| Crystal | Symmetry | Case | Functional | Result |
|---|---|---|---|---|
| AuAsO<sub>2</sub> | No. 5 | - | r2SCAN+rVV10 | hole effective mass at 4 degrees from the crystallographic c direction 0.13 m_0; hole mass 4° off the bc-plane normal 1.4 m_0; m<sub>h</sub>* along b 5.6 m_0 |
| Rb<sub>2</sub>PaWO<sub>6</sub> | No. 225 | - | DFT (r2SCAN) | ħω_p (intraband, unscreened) 1.72 eV; lowest bulk plasmon energy 0.79 eV; transparency window width above the plasmon energy 0.00 eV; solar energy absorption of an opaque layer 82 %; daylight transmission at 10 nm thickness 91 %; mean imaginary dielectric constant ε₂ due to interband transitions at wavelengths of 800 to 2500 nm 3.3 |
| Cd5S4Te | I-4m2 | (100) surface, 4.2 Å film | HSE12 | E<sub>vac</sub> − E<sub>VBM</sub> 5.9 eV |
| Fe (110)/SrO-terminated cubic perovskite-structured SrTiO<sub>3</sub> (001) | - | - | r2SCAN+rVV10 | interface distance d<sub>int</sub> 2.38 Å |
| Sr<sub>5</sub>Ge<sub>2</sub>N<sub>6</sub> | No. 15 | point defect Al<sub>Ge</sub> | hybrid DFT (HSE06) | E(0/1−) - E<sub>VBM</sub> 0.63 eV; E<sub>CBM</sub> - E(0/1−) 1.88 eV |
| ScSbTe | Pnma | - | r2SCAN+rVV10 | theoretical lowest direct energy gap with spin–orbit effects 0.46 eV |
| A15 Nb<sub>3</sub>Au | - | - | AM05 | spin magnetic moment of Nb 0.00 Bohr magnetons |
| Ca2PCl | R-3m | - | Boltzmann equation in r2SCAN+rVV10 | fraction of the phonon thermal conductivity carried by interband tunneling at 300 K (r2SCAN BTE) 4.38 %; ratio of the largest to the smallest principal lattice thermal conductivity at 300 K in r2SCAN with van der Waals interactions 1.61; lowest directional κ<sub>L</sub> at 300 K (r2SCAN+vdW) 2.00 W/m·K; mode-averaged phonon linewidth normalized by frequency at 300 K in r2SCAN with van der Waals corrections 2.8 %; r2SCAN BTE lattice thermal conductivity at 300 K, averaged over x, y and z 2.81 W/m·K |
| B2 CoFe | Pm-3m | -1% biaxial strain in the (111) plane | PET-OMat-S (machine-learned potential) | strain-induced change in total energy 2.726 meV/atom; average of the two in-plane principal stresses (tension taken as positive) -3.896 GPa |
| CaZnF<sub>4</sub> | No. 14 | - | DFT (r2SCAN) | electron DOS effective mass 0.56 m_0; 300 K effective density of conduction-band states N<sub>C</sub> 1e+19 per cm³; energy separation to the next conduction band 2.88 eV; hole eff. mass 6.0 m_0; m<sub>h</sub>* (DOS) 8.6 m_0; N<sub>v</sub> at 300 K 6.3e+20 per cm³ |
| YRu<sub>2</sub>Ga<sub>2</sub>B | No. 123 | - | DFT (r2SCAN) | K<sub>0</sub> 163 GPa |
| PbPa2O7 | R-3m | - | DFT (r2SCAN) | heat of formation -2.9 eV atom⁻¹ |